[r2SCAN+U] CoLa2CaO6 (P21/c): Curie temperature = 1.1 K, mean field temperature = 1.6 K, Curie Weiss temperature = 1.6 K, magnon bandwidth = 1.5 meV, spin wave stiffness = 2.8 meV Å², exchange stiffness = 0.01 pJ/m
[HSE06] IrBa2N6 (Fm-3m): volume = 15.0 Å³/atom
[r2SCAN+rVV10 with HSE06 band edges] BN(0001) [P63/mmc]/Li3P(0001) [P63/mmc] junction: valence offset (film less substrate) = -3.18 eV, conduction offset (film less substrate) = 1.05 eV
[r2SCAN] RuSrO4Cl (P-1): mean Bader charge (Sr) = 1.69 e, mean Bader charge (Ru) = 2.30 e, mean Bader charge (Cl) = -0.76 e, mean Bader charge (O) = -0.81 e
[r2SCAN] GaNi3Ti4 (R-3m): root-mean-square Fermi velocity = 1.63 10⁵ m/s, plasma frequency along a = 2.60 eV, plasma frequency along b = 2.60 eV, plasma frequency along c = 1.59 eV
[r2SCAN] Pd2NaGe2 (I4/mmm): permittivity at 633 nm (ε1) = -6.8, permittivity at 633 nm (ε2) = 11
[r2SCAN+rVV10] RuO2 (Pbcn): transmittance of daylight through a film 10 nm thick = 59 %, plasmonic quality −ε1/ε2 at 1550 nm = 0.00, reflectance at 1550 nm = 62 %, contrast of the reflectance between polarisations at 1550 nm = 6 points
[r2SCAN+rVV10] Np2MnTl2S6 (C2/m): sizes of spin moments (with spin-orbit coupling, Mn) = 4.35 μB, sizes of spin moments (with spin-orbit coupling, Np) = 2.74 μB
[HSE06] NbFeMn2O6 (R3): electronic permittivity = 5.31, refractive index = 2.30, birefringence = 0.155, reflectance below the gap = 0.156, electronic polarisability = 15.7 Å³ per formula unit
[r2SCAN+rVV10] InCdSbSe (R3m): gap slope with pressure = 36.8 meV/GPa, computed gap slope with log volume = -1.77 eV, computed least direct gap slope with log volume = -1.77 eV, hydrostatic bulk modulus = 48.1 GPa
[r2SCAN] Fe3Ge (I4/mmm): density = 8.09 g/cm³, energy above competing phases = 50 meV/atom, cohesive energy = 4.49 eV/atom, states at Fermi level = 0.45 per eV per atom
[r2SCAN] MoW3Cu4O16 (P1): electron density of states mass = 8.6 m_e, effective density of conduction states at 300 K = 6.3e+20 per cm³, distance to the next conduction band of its spin = 0.03 eV, hole mass = 7.5 m_e, hole density of states mass = 9.0 m_e, effective density of valence states at 300 K = 6.8e+20 per cm³
[r2SCAN+rVV10 with HSE06 band edges] AgZn2AlTe4 (I-42m), Ag vacancy, in the growth that favours it most: formation energy with Fermi level in mid gap = -0.12 eV
[r2SCAN] NaCaCu2H6 (P4/mmm): phonon-limited resistivity at 300 K along the best direction in r2SCAN, with any correction for spin-orbit coupling = 8.99 μΩ cm
[r2SCAN] Zn3Pd12Ta (P4/mmm): mean Bader basin volume (Ta) = 12.5 Å³, mean Bader basin volume (Pd) = 15.7 Å³, mean Bader basin volume (Zn) = 11.4 Å³
[r2SCAN] ScZr4Ni5Sn5 (R3m): volume = 19.1 Å³/atom
[rVV10] RhZrHf2 (P4/mmm), uniaxial [110] strain of +0.8%: density of states within about 0.2 eV of the Fermi level = 0.991 states/eV per atom, mean Fermi velocity = 3.325 10⁵ m/s, energy relative to the unstrained cell = 0.496 meV/atom, uniaxial stress, positive in tension = 0.988 GPa
[r2SCAN] ScNi4In (F-43m), interstitial H: binding energy of one added H atom = -0.02 eV, volume that one added H atom takes up = 3.7 Å³, change of the cell's net moment with one H atom added = 0.00 μB
[PBEsol] KCaBiI6 (P312), -0.8% biaxial strain in the (0001) plane: energy relative to the unstrained cell = 0.387 meV/atom, mean in-plane stress, positive in tension = -0.169 GPa
[rVV10] Bi4Se4Br3Cl (Cm): computed band gap = 1.08 eV
[PBEsol] Fr3At2IBr3Cl3 (Cm): lowest optical phonon at the zone centre (negative if imaginary) = 24.35 cm⁻¹, mean electronic relative permittivity = 3.852, long-wavelength refractive index (mean over directions) = 1.963
[HSE06] Bi4GeTe6S (P-3m1): computed least direct gap = 0.76 eV, computed band gap with spin-orbit coupling = 0.00 eV
[r2SCAN+U] Ni4CaO8 (R-3m): rms displacement along one axis at 0 K (Ca) = 0.050 Å, rms displacement along one axis at 0 K (Ni) = 0.035 Å, rms displacement along one axis at 0 K (O) = 0.050 Å
[r2SCAN] Pd3ScLa (P21/c): mean Bader basin volume (La) = 21.4 Å³, mean Bader basin volume (Sc) = 11.2 Å³, mean Bader basin volume (Pd) = 22.5 Å³